We ran BLYP on a (1 0 0) slab of RuGeSi (P4/nmm, No. 129) (10.2 Å thin film) and found that its DOS near E_F (about ±0.2 eV) is 0.482 states/eV per atom.
We ran WC on CdIr₂Ga₂ (P4/mbm, No. 127) and found that its DOS near E_F (about ±0.2 eV) is 0.266 states/eV per atom.
When TiMoSi3C5 (P3m1) (+2% biaxial strain in the (0001) plane) is calculated with LDA (VWN), the DOS near E_F (about ±0.2 eV) is 0.325 states/eV per atom.
We ran HSE06 on a (1 0 0) slab of In₃Ga₂Te₅ (C2/m, No. 12) (10.9 Å thin film) (remark: doubtful) and found that its DOS near E_F (about ±0.2 eV) is 0.176 states/eV per atom.
We ran SCAN on Yb₃InC (Pm3̄m, No. 221) (-1.5% uniaxial deformation along [111]) and found that its DOS near E_F (about ±0.2 eV) is 1.437 states/eV per atom.
When Ag2Ga2SSe3 (R3m) (on the lattice of In2Ga2SSe3) is calculated with BEEF-vdW, the DOS near E_F (about ±0.2 eV) is 0.831 states/eV per atom.
When Ag₂GaAl₆ (C2/m, No. 12) is calculated with WC, the DOS near E_F (about ±0.2 eV) is 0.351 states/eV per atom.
We ran vdW-DF-cx on MgCdPt₂In₂ (P4̄m2, No. 115) and found that its DOS near E_F (about ±0.2 eV) is 0.407 states/eV per atom.
When NiS₂ (P3̄m1, No. 164) is calculated with PBEsol, the DOS near E_F (about ±0.2 eV) is 0.443 states/eV per atom and the Fermi velocity averaged over the Fermi surface is 4.230 10⁵ m/s.
When VWSe2Te2 (P3m1) is calculated with r2SCAN+rVV10+SOC, the DOS near E_F (about ±0.2 eV) is 0.136 states/eV per atom, the maximum atom-resolved spin moment is 1.140 Bohr magnetons and the largest single-atom μ_orb (magnitude) is 0.012 Bohr magnetons.
When TiNiGa (I4mm, No. 107) is calculated with r2SCAN+rVV10, the DOS near E_F (about ±0.2 eV) is 0.856 states/eV per atom, the Fermi velocity averaged over the Fermi surface is 2.789 10⁵ m/s, the orientationally averaged unscreened plasma frequency is 3.947 eV, the in-plane Drude plasma frequency is 3.588 eV, the ħω_p,c is 4.582 eV and the (ρλ)_avg over directions is 11.77 10⁻¹⁶ Ω m².
We ran r²SCAN on the (100) surface of La5GaSe4 (I4/m) (9.6 Å film) and found that its DOS near E_F (about ±0.2 eV) is 0.531 states/eV per atom.
We ran r²SCAN on Ru₄NiCu₅ (P3m1, No. 156) and found that its DOS near E_F (about ±0.2 eV) is 0.910 states/eV per atom.
We ran r2SCAN+SOC on HfMoSi2C4 (P3m1) (on the lattice of TiMoSi2C4) and found that its DOS near E_F (about ±0.2 eV) is 0.245 states/eV per atom.
When Y₂AuCu (Pmc2₁, No. 26) (cell parameters taken from La₂AuCu) is calculated with r²SCAN, the DOS near E_F (about ±0.2 eV) is 0.851 states/eV per atom.
When BaIrSiO₆ (P312, No. 149) (-2% uniaxial deformation along [112̄0]) is calculated with PBEsol, the DOS near E_F (about ±0.2 eV) is 0.601 states/eV per atom, the near-E_F spin polarization is 25.88 % and the maximum atom-resolved spin moment is 0.537 Bohr magnetons.
We ran PBEsol on CoAgAl (I4mm, No. 107) and found that its DOS near E_F (about ±0.2 eV) is 0.495 states/eV per atom, its Fermi velocity averaged over the Fermi surface is 4.219 10⁵ m/s, its VRH shear modulus G is 64.39 GPa, its E_VRH is 168.8 GPa, its elastic stiffness constant C11 is 224.1 GPa and its elastic stiffness constant C12 is 107.5 GPa.
We ran HISS on PtAu (P63/mmc) and found that its DOS near E_F (about ±0.2 eV) is 0.351 states/eV per atom and its Fermi velocity averaged over the Fermi surface is 9.926 10⁵ m/s.
We ran HSE06 on WSn (P6/mmm, No. 191) (cell parameters taken from VSn) and found that its DOS near E_F (about ±0.2 eV) is 0.380 states/eV per atom.
We ran r2SCAN+D3(BJ) on MoP₂ (C2/m, No. 12) and found that its DOS near E_F (about ±0.2 eV) is 0.210 states/eV per atom.
We ran LDA on PtIr₂Cu₃ (P6̄m2, No. 187) and found that its DOS near E_F (about ±0.2 eV) is 1.050 states/eV per atom.
We ran MS2 on W2MoPd (P4/mmm) and found that its DOS near E_F (about ±0.2 eV) is 0.872 states/eV per atom and its Fermi velocity averaged over the Fermi surface is 3.855 10⁵ m/s.
When MoTa₃Nb₂C₃ (P3m1, No. 156) is calculated with WC (remark: doubtful), the DOS near E_F (about ±0.2 eV) is 0.357 states/eV per atom.
When Ti3Ir2NiAl3 (P-62m) (+1.5% biaxial strain in the (0001) plane) is calculated with r²SCAN, the DOS near E_F (about ±0.2 eV) is 0.281 states/eV per atom, the strain energy per atom is 7.008 meV atom⁻¹ and the average in-plane normal stress (+ tensile, − compressive) is 4.912 GPa.
We ran PBEsol on MgAgZn (I4mm, No. 107) (cell parameters taken from MgRhZn) and found that its DOS near E_F (about ±0.2 eV) is 0.244 states/eV per atom, its Fermi velocity averaged over the Fermi surface is 11.06 10⁵ m/s, its orientationally averaged unscreened plasma frequency is 7.784 eV, its in-plane Drude plasma frequency is 8.228 eV, its ħω_p,c is 6.809 eV and its (ρλ)_avg over directions is 9.975 10⁻¹⁶ Ω m².
We ran HSE06 on Ti₂ZnGe₃ (Amm2, No. 38) and found that its DOS near E_F (about ±0.2 eV) is 0.393 states/eV per atom.
We ran WC on Nb₅WCo₄ (P4/mmm, No. 123) and found that its DOS near E_F (about ±0.2 eV) is 1.118 states/eV per atom.
When TiNbSi (P4/nmm) is calculated with HISS, the DOS near E_F (about ±0.2 eV) is 0.392 states/eV per atom.
When MgRuPdIn (F4̄3m, No. 216) (-2.4% equibiaxial strain in (111)) is calculated with r2SCAN-L, the DOS near E_F (about ±0.2 eV) is 0.418 states/eV per atom, the Fermi velocity averaged over the Fermi surface is 5.566 10⁵ m/s, the strain energy per atom is 16.99 meV atom⁻¹ and the average in-plane normal stress (+ tensile, − compressive) is -7.158 GPa.
We ran HSE06 on TaTi₂MoP₄ (Pmm2, No. 25) and found that its DOS near E_F (about ±0.2 eV) is 0.231 states/eV per atom, its near-E_F spin polarization is -15.12 % and its maximum atom-resolved spin moment is 0.422 Bohr magnetons.
When LaScPt2Zn (I-4m2) is calculated with HSEsol, the DOS near E_F (about ±0.2 eV) is 0.500 states/eV per atom.
When CdZn₄Se₂Te₃ (C2/m, No. 12) (at a pressure of 1.5 GPa) is calculated with PBEsol, the DOS near E_F (about ±0.2 eV) is 0.306 states/eV per atom.